Simulation summary

compound  space group  expt.  functional  result
Mo₄Nb₃V  #47  -  r²SCAN  elastic shear modulus 74.6 GPa; modulus of elasticity in tension 202 GPa; transverse contraction ratio 0.35; density 9.20 g/cc; hydrostatic bulk modulus 227 GPa; A^U 0.82
CrS₂Se₆Ti₃  #12  -  r2SCAN+rVV10  elastic shear modulus 23 GPa; modulus of elasticity in tension 57 GPa
FeNi₆  #148  -  r²SCAN  elastic shear modulus 101 GPa; modulus of elasticity in tension 261 GPa
BCrFe  #69  -  r²SCAN  elastic shear modulus 162 GPa; modulus of elasticity in tension 392 GPa; transverse contraction ratio 0.21; density 7.10 g/cc; hydrostatic bulk modulus 225 GPa; A^U 0.22
Be₂GeN₄Si  #31  -  r²SCAN  elastic shear modulus 174 GPa; modulus of elasticity in tension 415 GPa
Ti2PTe2  R-3m  -  r2SCAN+rVV10  elastic shear modulus 28.1 GPa; modulus of elasticity in tension 69.9 GPa; transverse contraction ratio 0.24; density 5.73 g/cc; hydrostatic bulk modulus 37.3 GPa; A^U 3.0
Ge₂Pd₇Sc  #139  -  r²SCAN  elastic shear modulus 51.9 GPa; modulus of elasticity in tension 140 GPa; transverse contraction ratio 0.35; density 9.64 g/cc; hydrostatic bulk modulus 158 GPa; A^U 0.34
ClCuF₁₀  #14  -  r2SCAN+rVV10  elastic shear modulus 8.9 GPa; modulus of elasticity in tension 22.7 GPa; transverse contraction ratio 0.27; density 3.16 g/cc; hydrostatic bulk modulus 15.5 GPa; A^U 0.99
BaCaFeF7  P2/c  -  r2SCAN+U  elastic shear modulus 26.1 GPa; modulus of elasticity in tension 68.9 GPa; transverse contraction ratio 0.32; density 4.31 g/cc; hydrostatic bulk modulus 63.4 GPa; A^U 0.61
Ca₉N₁₈Sn₄Zr₅  #12  -  r2SCAN+rVV10  elastic shear modulus 117 GPa; modulus of elasticity in tension 285 GPa
AsC₁₈Ga₁₇Nb₃₆  #187  -  GGA-PBEsol  elastic shear modulus 112 GPa; modulus of elasticity in tension 281 GPa
BBaF₆In  #1  -  r²SCAN  elastic shear modulus 11.9 GPa; modulus of elasticity in tension 30.6 GPa; transverse contraction ratio 0.29; density 4.34 g/cc; hydrostatic bulk modulus 21.1 GPa; A^U 1.6
Al₅CaCuPt  #44  -  r²SCAN  elastic shear modulus 56.7 GPa; modulus of elasticity in tension 141 GPa; transverse contraction ratio 0.25; density 5.09 g/cc; hydrostatic bulk modulus 92.1 GPa; A^U 0.07
quaternary Heusler CoCrFeGa  #216  -  r²SCAN  elastic shear modulus 85.1 GPa; modulus of elasticity in tension 210 GPa; transverse contraction ratio 0.24; density 8.16 g/cc; hydrostatic bulk modulus 133 GPa; A^U 1.7
Ca3Au7Sn2Ge2  Imm2  -  r²SCAN  elastic shear modulus 26 GPa; modulus of elasticity in tension 72 GPa
Ni₃SeTe  #11  -  r2SCAN+rVV10  elastic shear modulus 42 GPa; modulus of elasticity in tension 111 GPa
W5Mo7  C2/m  -  r²SCAN  elastic shear modulus 140 GPa; modulus of elasticity in tension 363 GPa; transverse contraction ratio 0.29; density 14 g/cc; hydrostatic bulk modulus 292 GPa; A^U 0.12
CaB2Se6  Cmce  -  r2SCAN+rVV10  elastic shear modulus 13.2 GPa; modulus of elasticity in tension 34.2 GPa; transverse contraction ratio 0.30; density 4.22 g/cc; hydrostatic bulk modulus 23.4 GPa; A^U 2.6
BaMgSe₃Sr  #62  -  r2SCAN+rVV10  elastic shear modulus 23.8 GPa; modulus of elasticity in tension 60.3 GPa; transverse contraction ratio 0.27; density 4.63 g/cc; hydrostatic bulk modulus 43.2 GPa; A^U 0.07
CaF₆Ge  #148  -  r²SCAN  elastic shear modulus 18 GPa; modulus of elasticity in tension 36 GPa
CrMo₂  #63  -  r²SCAN  elastic shear modulus 118 GPa; modulus of elasticity in tension 299 GPa; transverse contraction ratio 0.26; density 9.32 g/cc; hydrostatic bulk modulus 210 GPa; A^U 0.37
CuF₆Ge  #2  -  r²SCAN  elastic shear modulus 29 GPa; modulus of elasticity in tension 69 GPa
ScGaAl  P63/mmc  -  r²SCAN  elastic shear modulus 69.9 GPa; modulus of elasticity in tension 167 GPa; transverse contraction ratio 0.20; density 4.44 g/cc; hydrostatic bulk modulus 89.5 GPa; A^U 0.33
CuMoO₄ (cupric molybdate)  #2  bulk modulus 68 GPa (γ, third-order Birch-Murnaghan fit, B' = 3.1, high-pressure powder XRD)  r²SCAN  elastic shear modulus 38.1 GPa; modulus of elasticity in tension 97.5 GPa; transverse contraction ratio 0.28; density 5.14 g/cc; hydrostatic bulk modulus 57.1 GPa; A^U 2.8